With r2SCAN-L, we obtain for InO (Immm) a hole mass (harmonic mean over directions) of 0.194 m_e.
Calculations on LiAg3Bi4Zr2O8Se4 (C222) with r2SCAN meta-GGA (remark: doubtful) yield a hole mass (harmonic mean over directions) of 0.550 m_e.
Calculations on LaMoN3 (Pmc21) with r2SCAN meta-GGA yield a hole mass (harmonic mean over directions) of 1.143 m_e and a highest zone-centre vibration of the computed cell of 930.3 cm⁻¹.
Calculations on Pb2Ti4O9F2 (C2/m) (+2% equibiaxial strain in (010)) with optB88-vdW (remark: doubtful) yield a hole mass (harmonic mean over directions) of 3.437 m_e.
Calculations on C5H3ClN2O2 (P1) (under 4 GPa pressure) with rVV10 yield a hole mass (harmonic mean over directions) of 4.650 m_e and a median energy of the optical transitions of 5.675 eV.
Calculations on BaSrZrPdO6 (F-43m) with HSE06 hybrid DFT (remark: doubtful) yield a hole mass (harmonic mean over directions) of 2.479 m_e.
Calculations on CaAl2P2 (R-3m) with optB88-vdW (remark: doubtful: the gap is so narrow that the bands may be inverted) yield a hole mass (harmonic mean over directions) of 0.224 m_e.
Calculations on Zn2HgSe2Te (Cm) with r2SCAN meta-GGA yield a hole mass (harmonic mean over directions) of 0.167 m_e.
Calculations on KLaPbF6 (P3) with r2SCAN+rVV10 (remark: doubtful) yield a hole mass (harmonic mean over directions) of 2.537 m_e.
With r2SCAN+rVV10, we obtain for Sb2Se3S (Cm) a hole mass (harmonic mean over directions) of 0.362 m_e.
Calculations on YSc2AlInN5 (Cm) with r2SCAN+D3(BJ) yield a hole mass (harmonic mean over directions) of 0.710 m_e.
With AM05, we obtain for Ba2SnTe3 (C2/c) (remark: doubtful) a hole mass (harmonic mean over directions) of 1.302 m_e.
With vdW-DF-cx, we obtain for InAlSe3 (Cmc21) (remark: doubtful) a hole mass (harmonic mean over directions) of 0.757 m_e.
With DFT-LDA, we obtain for CaC4S4 (I41/amd) (remark: doubtful) a hole mass (harmonic mean over directions) of 1.782 m_e.
With DFT-LDA, we obtain for ScSb3Se4Te2 (Cm) a hole mass (harmonic mean over directions) of 0.619 m_e.
With DFT-LDA, we obtain for LaHfBiO6 (P312) (remark: doubtful) a hole mass (harmonic mean over directions) of 3.630 m_e.
Calculations on Sr2MnI6 (P-31m) with DFT-LDA (remark: doubtful) yield a hole mass (harmonic mean over directions) of 1.281 m_e.
With r2SCAN+D3(BJ), we obtain for C7H8Cl2O4 (C2) (under 2 GPa pressure) (remark: doubtful: two programs disagree under rVV10) a hole mass (harmonic mean over directions) of 7.674 m_e.
With MS1, we obtain for LaAlPAs (R3m) (remark: doubtful) a hole mass (harmonic mean over directions) of 0.366 m_e.
With TASK, we obtain for Mg3BeN2O (P4/mmm) (remark: doubtful) a hole mass (harmonic mean over directions) of 1.184 m_e.
With WC, we obtain for Li3BiS4 (I-42m) a hole mass (harmonic mean over directions) of 0.576 m_e and a highest zone-centre vibration of the computed cell of 426.0 cm⁻¹.
With r2SCAN meta-GGA, we obtain for half-Heusler TaCoSn a hole mass (harmonic mean over directions) of 1.196 m_e, a shear modulus (Hill average) of 94.81 GPa, a Young's modulus (Hill average) of 242.1 GPa, an elastic constant C11 of 334.9 GPa and an elastic constant C12 of 103.7 GPa.
Calculations on YSb2O4Cl (P4/mmm) with BLYP+U yield a hole mass (harmonic mean over directions) of 1.014 m_e.
Calculations on ScInS2 (P63/mmc) (+1% biaxial strain in the (10-10) plane, other dimensions held) with DFT (PBEsol) yield a hole mass (harmonic mean over directions) of 0.264 m_e, an energy relative to the unstrained cell of 1.463 meV/atom and a mean in-plane stress, positive in tension of 1.321 GPa.